Simulation summary

| formula | symmetry | method | result |
|---|---|---|---|
| cubic Sc6Sn2N | Fm-3m, #225 | HSE | cell volume (36 atoms) 721.3 Å³; volume per atom 20.03 Å³ |
| trigonal In19As14Te7 | P31m, #157 | r²SCAN | conventional cell volume 1246 Å³; number of formula units Z 1 |
| K4Ca4Bi3As | I4mm | r²SCAN | unit cell volume (Z = 2) 937.4 Å³ |
| beta-silver sulfide iodide | - | PET-OMAD-S+D3(BJ) (machine-learned potential) | volume of the unit cell 109.9 Å³; number of formula units Z 1 |